Co$_2$Si in P$\bar{6}$2m, #189 was studied in LDA+SOC, where its net moment per formula unit equals 1.36 μB.

Cd$_3$TeSe$_2$ in Cc, #9 was studied in r2SCAN+rVV10, where its net magnetic moment equals 0.00 μB/formula unit.

Within DFT (r2SCAN), ScCo$_2$Zn in Fm$\bar{3}$m, #225 is found to have a total spin moment of 0.00 μB/formula unit.

Within r2SCAN+rVV10, NaAsSe$_2$ in Cc, #9 is found to have a total magnetic moment of 0.00 μB per formula unit.

Within r2SCAN+rVV10, CsVOF$_3$ in P42$_1$2, #90 is found to have a magnetic moment of 0.00 μB per formula unit.

Within r2SCAN+rVV10, La$_3$ZnO in Imma, #74 is found to have a magnetic moment of 0.00 μB per formula unit.

V$_2$WMoS$_8$ in P$\bar{6}$m2, #187 was studied in DFT (LDA), where its net magnetic moment equals 0.01 μB/formula unit.

Within r2SCAN+U, Fe$_2$TeO$_6$ in P4$_2$/mnm, #136 is found to have a total spin moment per formula unit of 0.00 μB.

Within HSEsol, Ba$_{16}$CuAl$_6$TaSb$_8$S$_{40}$ in P1, #1 is found to have a total magnetic moment per formula unit of 0.00 μ_B.

Within r2SCAN+rVV10, InSeCl in Pmn21 is found to have a total magnetic moment of 0.00 μB per formula unit.

TaO$_2$Br in Cmcm, #63 was studied in hybrid DFT (HSE06), where its magnetic moment equals 0.00 μB per formula unit.

Within DFT (r2SCAN), VPd$_6$CuAu in Cm, #8 (remark: another spin order may be lower) is found to have a total spin moment of 1.59 μB per formula unit.

Within r2SCAN+rVV10, In4Nb3O6 in P-6m2 is found to have a total magnetic moment of 0.00 μB/formula unit.

Within DFT (r2SCAN), Li$_4$ZrTiO$_6$ in C2/m, #12 is found to have a magnetic moment of 0.00 μB per formula unit.

GaOsO4 in Cmmm was studied in DFT (r2SCAN), where its total spin moment equals 0.00 μB per formula unit.

Co$_5$Zn$_3$ in Cmmm, #65 was studied in DFT (PBEsol), where its net moment per formula unit equals 6.66 μB.

TiZr$_2$Se$_6$ in Immm, #71 was studied in DFT (r2SCAN) (remark: another spin order may be lower), where its total magnetic moment per formula unit equals 0.78 μ_B.

Tb$_6$In$_2$C in Fm$\bar{3}$m, #225 was studied in DFT (r2SCAN) (remark: 4f moments left out), where its net magnetic moment equals 0.00 μB per formula unit.

Fe$_4$Zr$_4$Ge$_7$ in Fmmm, #69 was studied in DFT (PBE) (remark: another spin order may be lower), where its net magnetic moment equals 2.31 μB/formula unit.

Within DFT (r2SCAN), YMoN$_3$ in C2/c, #15 is found to have a total magnetic moment of 0.00 μB/formula unit.

LaPdCuGa$_2$ in P4/nmm, #129 was studied in DFT (r2SCAN), where its total magnetic moment equals 0.00 μB per formula unit.

Within DFT (r2SCAN), Ca4MnO5 in R-3m is found to have a total spin moment of 0.00 μB per formula unit.

Mg(BF$_4$)Br in P4$_2$/mmc, #131 was studied in DFT (r2SCAN), where its net moment per formula unit equals 0.00 μB.

W$_3$O$_6$(P$_2$O$_7$) in P$\bar{6}$2m, #189 was studied in DFT (PBEsol), where its total spin moment equals 0.00 μB per formula unit.

MnAlF$_7$ in P2$_1$/c, #14 was studied in r2SCAN+U (remark: the magnetic order is undecided), where its magnetic moment equals 3.00 μB/formula unit.

Bi2InTe4I in C2/m was studied in DFT (r2SCAN), where its total magnetic moment per formula unit equals 0.00 μB.

Within DFT (PBEsol), UNiP$_2$ in P4/nmm, #129 (remark: another spin order may be lower) is found to have a magnetic moment of 1.10 μB per formula unit.

Ti$_2$AuZn in Pmmm, #47 was studied in DFT (r2SCAN), where its magnetic moment equals 0.00 μB per formula unit.

Within r2SCAN+rVV10, C$_9$H$_{11}$Cu$_2$N$_{15}$ in P$\bar{1}$, #2 is found to have a total magnetic moment per formula unit of 0.00 μ_B.

ZrRu$_2$N in P4/nmm, #129 was studied in DFT (LDA), where its total magnetic moment per formula unit equals 0.00 μ_B.

Within DFT (r2SCAN), BiP3O9 in P21/c is found to have a net magnetic moment of 0.00 μB/formula unit.

FeIr$_3$ in P4/mmm, #123 was studied in OFR2, where its magnetic moment equals 0.00 μB/formula unit.